Computed values

Crystal	Space group	Case	Theory	Remark	Result	measured
F8 Ir1 Na2 Pd1	P-1	-	r2SCAN meta-GGA	-	hole mass mh at 21° off the b-axis 17 m₀; m*h (23° off [1−10]) 22 m₀; mh at 8° to the (001) plane normal 37 m₀	-
Ge3SiS8	C2	-	r2SCAN+rVV10	-	V/N 24.1 Å^3/atom	-
C5H5Ag2Cl2NS	P21/c	-	r2SCAN + spin-orbit coupling	-	valence-band spin splitting 0.00 meV; valence-band spin-splitting coefficient α 0.00 eV Å; conduction band spin-splitting energy 0.00 meV; spin-splitting parameter α of the conduction band 0.00 eV Å	-
Cu3TaTe4(100)/monoclinic Ga2O3(100) stack	-	-	r2SCAN+rVV10	-	shortest interfacial contact distance 1.95 Å	-
Rh6IrCu	P4/mmm	-	r2SCAN meta-GGA	-	stiffness matrix element C11 421 GPa; stiffness matrix element C12 200 GPa; stiffness matrix element C13 204 GPa; stiffness matrix element C33 399 GPa; stiffness matrix element C44 168 GPa; stiffness matrix element C66 170 GPa	-
ZnSnF6(11-20)/LiTaO3(11-20) stack	-	-	r2SCAN+rVV10	-	ideal work of separation 1.84 J/m^2; shortest interfacial contact distance 1.83 Å; interface dipole (ID) 1.16 eV	-
Ge1 Sn1	Cmc21	-	DFT-LDA	-	E_form 0.34 eV atom⁻¹	-
Hf2RuN	Immm	-	GGA-PBEsol	-	crystal density 12.86 g cm⁻³; mean nearest-neighbour (NN) spacing 2.093 Å; a 3.150 Å; unit-cell parameter b 4.057 Å; c lattice constant 9.536 Å; average distance from the Ru site to its 2 nearest neighbors 2.029 Å	-
Nb1 S4 Sn1	P2/m	in the unit cell of NbPtS4	r2SCAN+D3(BJ)	-	density of electronic states g(E) within roughly 0.2 eV on either side of the Fermi level 0.444 states/eV per atom	-
BiSb3Te6	R-3m	-	r2SCAN + spin-orbit coupling	The undoped crystal's own electrons and holes change the coefficient by 10 μV/K or more up to 10¹⁸ per cm³ at 300 K, up to 10¹⁹ at 600 K and up to 10²⁰ at 900 K, and the second set's often at heavier doping and lower temperature too. Those values hang on the gap, and on giving electrons and holes the same relaxation time. r2SCAN usually makes a gap too narrow. HSE06 gives these bands a gap of 0.14 eV	undoped a-axis Seebeck coefficient at 300 K 52 μV K⁻¹; undoped a-axis Seebeck coefficient at 600 K 29 μV K⁻¹; undoped a-axis Seebeck coefficient at 900 K 15 μV K⁻¹; thermoelectric power of the undoped crystal parallel to the c axis at 300 K 320 μV K⁻¹; thermoelectric power of the undoped crystal parallel to the c axis at 600 K 258 μV K⁻¹; thermoelectric power of the undoped crystal parallel to the c axis at 900 K 203 μV K⁻¹	-
Be1 La2 O2 Si1	P63/mmc	-	r2SCAN meta-GGA	-	total magnetic moment per atom 0.00 μB per atom	-
Ge1 Ni1 O3	R-3	-	r2SCAN meta-GGA	-	E_form -1.57 eV atom⁻¹	-
orthorhombic samarium chromite	-	-	HSE06 hybrid DFT	-	E_form -3.04 eV atom⁻¹	-
KSnMoF6	P3	-	r2SCAN+U	-	calculated smallest valence-to-conduction band separation at the same k-point 4.17 eV; calculated electronic band gap Eg with SOC included 4.03 eV	-
Ac1 Nb1 O4	I41/a	-	r2SCAN+rVV10	-	total magnetic moment per atom 0.00 μB per atom	-
Ga1 Mn2 Ti1	Fm-3m	under biaxial strain of -2.4% in the (001) plane	MACE-MPA-0 (machine-learned potential)	-	lowest zone-center optical phonon frequency (negative if imaginary) 190.5 cm^-1	-
Pt3Sn2Ge2	C2/m	-	r2SCAN meta-GGA	-	⟨V_Bader⟩(Pt) 21.9 Å3; ⟨V_Bader⟩(Sn) 21.6 Å3; ⟨V_Bader⟩(Ge) 15.5 Å3	-
Cd3 Cs2 Te4	Ibam	-	r2SCAN meta-GGA	-	calculated band gap 2.18 eV	band gap 2.45 eV (direct)
O6 Po1 Rb2 Tl2	C2/m	-	r2SCAN meta-GGA	-	energy above the ground-state hull 36 meV atom⁻¹; cohesive energy per atom 3.37 eV atom⁻¹; crystal density 7.17 g cm⁻³; formation energy per atom including spin-orbit coupling -1.033 eV atom⁻¹	-
Fe1 Nb1 Pd14	P4/mmm	-	r2SCAN meta-GGA	-	ρλ along the worst axis 14.5 ×10⁻¹⁶ Ω m²; spin polarisation of the current 4 %	-
bismuth diselenide (BiSe2)	C2/m	-	r2SCAN+rVV10 and r2SCAN	-	αh 0.721; hole-polaron binding energy Eb 11 meV; polaron effective mass mp* (holes) 0.29 m₀; average LO phonon energy 16 meV	-
CaMg3Pd2	P6/mmm	-	r2SCAN meta-GGA	-	Vzz(Ca) 2.84 ×10²¹ V/m²; EFG asymmetry parameter η at the Ca site 0.00; size of the Ca NMR quadrupolar coupling CQ 2.80 MHz; maximum calcium nuclear quadrupole resonance (NQR) frequency 0.601 MHz; Vzz(Mg) 2.24 ×10²¹ V/m²; EFG asymmetry parameter η at the Mg site 0.02	-
Mg3(BO3)(OH)3	P63/m	-	r2SCAN shifted to the HSE06 gap	-	real part of the refractive index at 589 nm with the electric field perpendicular to c 1.61; refractive index at 589 nm for light polarized along c 1.58	-
Ba1 P10 Si7	P1	carbon dopant on a phosphorus site, Wyckoff position 1a (0.35, 0.43, 0.25)	r2SCAN with HSE06 band edges	-	(0/-1) defect level above the top of the valence band 0.39 eV; (0/-1) defect level below the bottom of the conduction band 0.99 eV	-